DFT results

formula  space group  method  vibrational entropy (50 K) [J/(mol K)]  vibrational entropy (100 K) [J/(mol K)]  vibrational entropy (200 K) [J/(mol K)]  vibrational entropy (298 K) [J/(mol K)]  vibrational entropy (600 K) [J/(mol K)]  vibrational entropy (1000 K) [J/(mol K)]
Sm2Tc2O7  Fd-3m  r2SCAN  16  57  147  224  392  526